r2SCAN meta-GGA predicts that manganese nickel antimonide (MnNi12Sb3) in P4/mmm has a calculated density of 9.53 g/cm³, an energy relative to competing phases of 28 meV per atom, a cohesive energy of the solid of 4.29 eV per atom and a DOS at the Fermi level of 0.60 per eV per atom.